First-principles data

[HSE06] orthorhombic AuLaBaSeS₂ (Cmcm): computed lowest direct bandgap = 2.55 eV, computed electronic band gap Eg with SOC included = 2.40 eV, computed Eg^dir (with SOC) = 2.52 eV
[r²SCAN+rVV10] PtSe₂ monolayer/Al(110): energy per unit area to separate the interface into unrelaxed slabs = 0.871 J/m², interfacial spacing = 2.367 Å, WF of the contact = 4.103 eV, VL shift on addition of the two-dimensional layer = 0.726 eV
[r²SCAN+rVV10] W(110) on a N-terminated Ti₃AlN(001) substrate: work of separation W_sep = 3.96 J/m², work of adhesion (limited to the metal's work of cohesion) = 3.96 J/m², θc = 89 °, interfacial separation = 2.18 Å
[r²SCAN+rVV10 shifted to the HSE06 gap] orthorhombic ZrBrCl₂ (Amm2): n (E ∥ a, λ = 589 nm) = 0.65, index of refraction for b-polarized light (589 nm) = 2.00, c-axis refractive index at 589 nm = 1.96
[r2SCAN] YbFeGe (C2/m): Fe–Ge nearest-neighbor distance = 2.45 Å, Yb–Ge nearest-neighbor distance = 2.91 Å
[r2SCAN] Mg2Au6ZnAl (P-1): reflectivity (450 nm) = 64 %, reflectivity (550 nm) = 72 %, reflectivity (633 nm) = 74 %, reflectivity (650 nm) = 74 %
[rVV10] orthorhombic C₂H₆Cl₅SeTa (Cmc2₁): directionally averaged hole effective mass (harmonic mean) = 3.476 m_e
[r2SCAN] tetragonal Mn₅B₃ (I4/mcm): square root of the c-axis mean-square displacement (MSD) of Mn at 298 K = 0.057 Å, √⟨u_⊥c²⟩ of Mn at 298 K = 0.053 Å, square root of the c-axis mean-square displacement (MSD) of B at 298 K = 0.074 Å, √⟨u_⊥c²⟩ of B at 298 K = 0.063 Å